Simulation summary

* C9H5N [P-1], ε_biax = -0.75% in the (001) plane: AK13 mh* (harmonic average over directions) 9.279 m_e
* tetragonal scheelite BiVO4, -2% strain applied along the [001] axis: PBEsol mh* (harmonic average over directions) 1.096 m_e, strain energy 1.983 meV/atom, longitudinal stress in uniaxial tension (+) or compression (−) -2.542 GPa
* ordered Ga0.2Al0.8N [I-4]: LDA mh* (harmonic average over directions) 0.630 m_e
* Sn3ZnO4 [Amm2]: optB86b-vdW+U mh* (harmonic average over directions) 0.827 m_e
* Hf2ZrSn2S10 [Cm], sheet, 1 layer: r²SCAN+D3(BJ) mh* (harmonic average over directions) 0.398 m_e
* Rb2LaBiTe4 [P2/m]: r2SCAN mh* (harmonic average over directions) 0.627 m_e
* Zn2SnS4 [I-4]: LDA mh* (harmonic average over directions) 0.362 m_e, Hill-averaged shear modulus GH 29.09 GPa, VRH Young's modulus 73.08 GPa, C11 73.96 GPa, C12 43.78 GPa
* Sr2Ca2Bi2Se [I4/mmm]: r²SCAN+rVV10 mh* (harmonic average over directions) 0.241 m_e, median optical transition energy 3.122 eV